Computed values

| formula | symmetry | system | method | result |
|---|---|---|---|---|
| Ni2Hf3Si3 | Cmcm | neutral Hf monovacancy (VHf), Hf-rich | r2SCAN | E_f 4.0 eV |
| AuMg2Y | Cmcm | - | r2SCAN | shortest Mg–Au bond length 2.76 angstrom; shortest Y–Au bond length 3.01 angstrom |
| TiAg4Te4 | I-42m | - | HSE06 | atomic volume 30 Å³ per atom |
| Mg8Cd7SnTe8Se8 | P1 | - | HSEsol | theoretical Eg^SOC 1.35 eV; crystallographic density Dx 4.71 g cm⁻³; energy above the convex hull of competing phases 103 meV atom⁻¹ |